According to r2SCAN+rVV10, the (101) surface of Ag2HgSnS4 [I-42m] (ending in half a plane of Hg over S, from the bulk band edges) has a conduction band minimum below the vacuum level of 5.34 eV. At the r2SCAN+rVV10 level, rhombohedral molybdenum diboride shows an average DOS within approximately ±0.4 eV of the Fermi level of 0.283 states/eV per atom. According to r²SCAN, Zn2Pd7Ca3 [No. 166] has a ħω_max of 34 meV. According to DFT-LDA, Pb3PdBa [No. 42] has an average DOS within approximately ±0.4 eV of the Fermi level of 0.395 states/eV per atom. According to r²SCAN, KLi4AlO4 [P21/c] has a 11 component of the elastic stiffness tensor in Voigt notation of 154 GPa, a 12 component of the elastic stiffness tensor in Voigt notation of 38.1 GPa, a 13 component of the elastic stiffness tensor in Voigt notation of 41.4 GPa, a 22 component of the elastic stiffness tensor in Voigt notation of 79.9 GPa, a 23 component of the elastic stiffness tensor in Voigt notation of 53.8 GPa and a 33 component of the elastic stiffness tensor in Voigt notation of 136 GPa. At the r²SCAN level, LiZnAlF6 [P-31c] shows a VB1–VB2 splitting of 0.00 eV. According to r²SCAN, NbTi2O6(10-12) surface [No. 162] has a surface energy of 0.90 J/m^2. At the LAK level, Ga3In2As4Sb [No. 119] shows a calculated Eg of 0.47 eV.